First-principles data

## Co3Si2 (R-3m)
PBEsol+DMFT results
electronic specific heat coefficient: 22.180 mJ/(mol K²)